We ran r2SCAN meta-GGA on Ta6MnC3S6 (C2/m) and found that its band centre from the Fermi level (filled shells, S 3p) is -4.34 eV. We ran r2SCAN+rVV10 on SnLa4As2Te (P2/m) and found that its band centre from the Fermi level (filled shells, Sn 5p) is -0.88 eV, its electrons per atom (filled shells, As 4s) is 1.5, its band centre from the Fermi level (filled shells, As 4s) is -10.12 eV, its electrons per atom (filled shells, As 4p) is 3.8, its band centre from the Fermi level (filled shells, As 4p) is -2.15 eV and its electrons per atom (filled shells, Te 5s) is 1.6. When NbTaCuS4 (P3m1) is calculated with r2SCAN+rVV10, the band centre from the Fermi level (filled shells, S 3p) is -3.97 eV. When Bi4SnIn2Ba2 (C2/m) is calculated with r2SCAN+rVV10, the band centre from the Fermi level (filled shells, Sn 5s) is -6.50 eV, the electrons per atom (filled shells, Sn 5p) is 2.3, the band centre from the Fermi level (filled shells, Sn 5p) is -2.97 eV, the electrons per atom (filled shells, Bi 6s) is 1.8, the band centre from the Fermi level (filled shells, Bi 6s) is -10.94 eV and the electrons per atom (filled shells, Bi 6p) is 3.7. We ran r2SCAN meta-GGA on LaCuAsP (I4/mmm) and found that its band centre from the Fermi level (filled shells, As 4s) is -10.51 eV, its electrons per atom (filled shells, As 4p) is 3.4, its band centre from the Fermi level (filled shells, As 4p) is -2.86 eV, its electrons per atom (filled shells, P 3p) is 4.0 and its band centre from the Fermi level (filled shells, P 3p) is -3.17 eV. When Ba2InGa2As4 (C2/m) is calculated with r2SCAN+rVV10, the band centre from the Fermi level (filled shells, Ga 4s) is -7.29 eV, the electrons per atom (filled shells, Ga 4p) is 1.9, the electrons per atom (filled shells, As 4s) is 1.6, the band centre from the Fermi level (filled shells, As 4s) is -10.94 eV, the electrons per atom (filled shells, As 4p) is 4.1 and the band centre from the Fermi level (filled shells, As 4p) is -3.14 eV. We ran r2SCAN meta-GGA on Pu2RhKS4 (Cmcm) and found that its band centre from the Fermi level (filled shells, Pu 5f) is -1.13 eV, its electrons per atom (filled shells, S 3p) is 4.5 and its band centre from the Fermi level (filled shells, S 3p) is -3.69 eV. We ran r2SCAN+rVV10 on Th2AsI2 (P-3m1) and found that its band centre from the Fermi level (filled shells, As 4p) is -3.55 eV, its electrons per atom (filled shells, I 5p) is 5.1 and its band centre from the Fermi level (filled shells, I 5p) is -4.60 eV. When La8As4P3S (R-3m) is calculated with r2SCAN+rVV10, the band centre from the Fermi level (filled shells, As 4p) is -2.10 eV, the electrons per atom (filled shells, P 3p) is 3.9, the band centre from the Fermi level (filled shells, P 3p) is -2.23 eV, the electrons per atom (filled shells, S 3p) is 4.6 and the band centre from the Fermi level (filled shells, S 3p) is -4.08 eV.